DFT results

1. Mg4ZnGa (I422): vdW-DF3-opt1 unit cell volume 235.8 Å³, number of atoms in the cell 12
2. NbTaO5 (Pm, no. 6): r2SCAN volume of the unit cell 96.61 Å³, number of formula units Z 1
3. AlLaH6 (R-3m, no. 166): r²SCAN+rVV10 volume of the conventional unit cell (hexagonal axes, 24 atoms) 229.7 Å³
4. Nb2O5 (I4/mmm, no. 139): AM05 unit-cell volume 264.0 Å³, number of formula units Z 2
5. Ga3Al2As5 (I-4m2): PET-MAD-S 1.6 (machine-learned potential) unit cell volume 457.3 Å³, number of formula units Z 2
6. LiMn5O10 (Cm): r²SCAN+U unit-cell volume 377.9 Å³, number of formula units Z 2
7. Ga3PAs2 (I-4m2): LDA cell volume V (12 atoms) 256.1 Å³
8. Pb2NaCsI6 (R3, no. 146): r²SCAN+rVV10 unit-cell volume (hexagonal axes, 30 atoms) 1355 Å³, volume per atom 45.16 Å³
9. HfSrBaS4 (Cmcm, no. 63): rev-vdW-DF2 cell volume V 748.2 Å³, number of formula units Z 4
10. Al3In3Y2 (Pmmm, no. 47): PBEsol cell volume V 170.1 Å³, number of atoms in the cell 8
11. SrCaZnBiAs (Cmc21): BEEF-vdW cell volume V 585.4 Å³, number of atoms in the cell 20
12. C2Si3 (Cm, no. 8): PBEsol volume of the conventional unit cell 238.4 Å³, number of formula units Z 4, volume per atom 11.92 Å³
13. ZnKAs (P-6m2, no. 187): r2SCAN unit cell volume 79.20 Å³, number of formula units Z 1
14. NbTa4CrSi6 (P2/m, no. 10): PBEsol volume of the unit cell (12 atoms) 193.0 Å³, volume per atom 16.08 Å³
15. YPtP (P-6m2): HSE06 unit cell volume (Z = 1) 56.35 Å³
16. GeSi4C (Cm, no. 8): r2SCAN volume of the conventional unit cell (12 atoms) 205.7 Å³, volume per atom 17.14 Å³
17. MnHgCs2Cl6 (Fm-3m, no. 225): r2SCAN cell volume V 1130 Å³, number of atoms in the cell 40
18. Pb5Co11 (Pm-3m, no. 221): r2SCAN conventional cell volume (16 atoms) 238.1 Å³
19. MoSi2-type CuHf2 (I4/mmm, no. 139): r2SCAN cell volume V (Z = 2) 111.0 Å³, volume per atom 18.50 Å³
20. Fe3Sr5O10 (P4/mmm, no. 123): r2SCAN volume of the conventional unit cell 243.0 Å³, number of formula units Z 1
21. GaTl2CsF6 (F-43m, no. 216): HSE06 volume of the unit cell (40 atoms) 774.8 Å³
22. SnAlTa (Imma, no. 74): r2SCAN unit-cell volume 270.9 Å³, number of atoms in the cell 12
23. Al2CuTi3 (P2/m, no. 10): r²SCAN+D3(BJ)-ATM unit cell volume 182.0 Å³, number of formula units Z 2
24. MgHf2Ir4Cd (I41/amd): PBEsol cell volume 514.6 Å³, number of formula units Z 4